Computed values

tin(IV) sulfate (C2/m, monoclinic) / HSE06 hybrid DFT / calculated band gap 4.95 eV
MnC2O4·2H2O (C2/c, monoclinic) / HSE06 hybrid DFT / calculated band gap 3.81 eV
AsRh2Te3Y6 (C2/m, monoclinic) / r2SCAN+rVV10 / calculated band gap 0.00 eV
BaRhSi3 (I4mm, tetragonal) / r2SCAN meta-GGA / calculated band gap 0.00 eV
Br6Pu2Rb (P-31m, trigonal) / r2SCAN+U / calculated band gap 0.24 eV
C16H18Cu3N2O18P4 (P-1) / r2SCAN+rVV10 / calculated band gap 1.72 eV
half-Heusler LiMgSb / HSE06 hybrid DFT / calculated band gap 1.66 eV
Ag5InSn2 (I4/mmm, tetragonal) / HSE06 hybrid DFT / calculated band gap 0.00 eV